Simulation summary

Calculations on MgSnFeF$_{6}$ (C2) with r²SCAN yield a cell volume of 254.4 Å³, a number of formula units Z of 2 and a volume per atom of 14.13 Å³.
With r²SCAN, we obtain for Ca$_{3}$Ni$_{2}$Si$_{2}$ (Pbcm) a cell volume (28 atoms) of 554.4 Å³.
With LDA, we obtain for 3R-MoTe$_{2}$ a cell volume (hexagonal axes) of 218.2 Å³, a number of formula units Z of 3 and a volume per atom of 24.24 Å³.
With GFN1-xTB (tight binding), we obtain for InGaN$_{2}$ (I-42d) a cell volume of 237.1 Å³ and a number of formula units Z of 4.
Calculations on Ga$_{4}$(NH$_{3}$)(NH$_{2}$)Cl$_{9}$ (P1) with r2SCAN+D4 yield a cell volume of 396.0 Å³ and a number of atoms in the cell of 20.